DFT-r2SCAN predicts that orthorhombic KNi2P2Sb2 (#71) has a cell volume V (Z = 2) of 312.5 Å³. DFT-r2SCAN gives monoclinic BeCuGaSe3 (#8) a unit cell volume of 242.2 Å³, a number of atoms in the cell of 12 and a volume per atom of 20.18 Å³. r2SCAN+SOC predicts that orthorhombic AuPdSn (#44) has a conventional cell volume (Z = 2) of 120.1 Å³. r2SCAN+D3(BJ) gives monoclinic ordered Sb2SSe0.5Te1.5 (#8) a unit-cell volume of 580.4 Å³ and a number of atoms in the cell of 20. MACE-MPA-0 (machine-learned potential) predicts that Zr2CoNiBi2 (P-4m2) has a conventional cell volume of 121.5 Å³, a number of atoms in the cell of 6 and a volume per atom of 20.25 Å³. DFT-r2SCAN gives Mg2Ir2Ga (P4/mbm) a unit cell volume (Z = 2) of 167.5 Å³ and a volume per atom of 16.75 Å³. vdW-DF2 predicts that B2 cesium bromide has a conventional cell volume of 86.30 Å³ and a number of atoms in the cell of 2. rVV10 predicts that C12H10Br2ZnN2O4 (P-1) has a unit cell volume of 344.7 Å³ and a number of formula units Z of 1.